DFT results

Within HISS+SOC, Ag$_{3}$Pd$_{2}$Sn (#5) is found to have a volume of the conventional unit cell (12 atoms) of 205.8 Å³. Sr2CdGaBi4 (I-4m2) was studied in DFT (PBE), where its volume of the conventional unit cell equals 499.7 Å³ and its number of formula units Z equals 2. O$_{6}$Sr$_{2}$TaTc (#225) was studied in r2SCAN meta-GGA, where its volume of the conventional unit cell equals 511.6 Å³, its number of atoms in the cell equals 40 and its volume per atom equals 12.79 Å³. Within DFT-LDA, HgS$_{2}$Se$_{3}$Zn$_{4}$ (#160) is found to have a volume of the conventional unit cell (hexagonal axes) of 651.3 Å³ and a number of formula units Z of 3. GeO$_{6}$Si$_{2}$ (#21) was studied in PET-MAD-S 1.6 (machine-learned potential), where its volume of the conventional unit cell (Z = 2) equals 261.3 Å³. BaSSe$_{2}$ (#9) was studied in r2SCAN meta-GGA (remark: doubtful: it relaxed to a cell whose proportions differ from the given one's by over 8%), where its volume of the conventional unit cell (Z = 4) equals 542.8 Å³. Within vdW-DF2, As$_{2}$Hg$_{3}$P$_{3}$Sb (#157) is found to have a volume of the conventional unit cell of 289.6 Å³, a number of atoms in the cell of 9 and a volume per atom of 32.18 Å³. Bi2SSeI2 (Pm) was studied in rVV10, where its volume of the conventional unit cell (Z = 1) equals 213.5 Å³ and its volume per atom equals 35.59 Å³.